Computed values

crystal	symmetry	system	method	surface energy per unit area [J m⁻²]
monoclinic KCaAgSnO4	P2_1/c, monoclinic	(22-1)-oriented surface	r2SCAN+rVV10	0.9